First-principles data

With HSE06, we obtain for mercury zinc selenide (HgZn6Se7) (space group R3m) an energy of formation of -0.78 eV/atom.
With the study of doping limits (r2SCAN+rVV10, against HSE06's band edges), we obtain for silver palladium selenide (AgPd2Se3) (space group P-3m1) a n-type doping limit below the conduction-band bottom of -0.71 eV, a p-type doping limit above the valence-band top of 0.27 eV and a higher doping limit of 0.27 eV.
With r²SCAN, we obtain for the Y-Fe-Zn compound Y12Fe6Zn (space group Im-3) an energy of formation of 0.06 eV/atom.
Calculations on Y2NiZn5 (space group Cmcm) with r²SCAN yield a permittivity at 633 nm (ε1) of -11 and a permittivity at 633 nm (ε2) of 15.